Ga4SnO8 (C2/m)
functional: HSE06
computed lowest direct bandgap: 4.09 eV

ZnCd₂MgSb₄ (Pc)
functional: HSE06
computed lowest direct bandgap: 0.73 eV

Er₂EuS₄ (Pnma)
functional: HSE06
remark: 4f levels left out
computed lowest direct bandgap: 1.65 eV

tetragonal TlS (I4/mcm), on the r2SCAN+rVV10 structure
functional: HISS
computed lowest direct bandgap: 1.69 eV
experimental value: TlS (α-NaFeO2 type, R-3m): optical gap = 1.0 eV (normal conditions, approximate, optical absorption)

Al₂InSb₃ (P3m1)
functional: HSE06
computed lowest direct bandgap: 1.43 eV
computed band gap including spin-orbit coupling: 1.17 eV

RhPdO₄ (P2₁/c)
functional: HSE06
computed lowest direct bandgap: 0.74 eV

InSe₃ (P1)
functional: HSE06
computed lowest direct bandgap: 0.98 eV
computed band gap including spin-orbit coupling: 0.93 eV

ErLi₂RbBr₄Cl₂ (C2)
functional: HSE06
remark: 4f levels left out
computed lowest direct bandgap: 6.10 eV
computed band gap including spin-orbit coupling: 5.86 eV

C₁₄H₁₇IO₃ (P1̄)
functional: r²SCAN+rVV10
computed lowest direct bandgap: 4.02 eV
computed band gap including spin-orbit coupling: 4.00 eV

C5H3ClN2O2 (P21/c)
functional: HSE06
computed lowest direct bandgap: 3.63 eV
computed band gap including spin-orbit coupling: 3.63 eV

Au₂BaF₁₂ (P1)
functional: HSE06
computed lowest direct bandgap: 4.09 eV
computed band gap including spin-orbit coupling: 4.06 eV
computed direct gap Eg,dir with spin-orbit coupling included: 4.08 eV

BiPb₂TlAsF₅ (P3m1)
functional: HSE06
computed lowest direct bandgap: 1.29 eV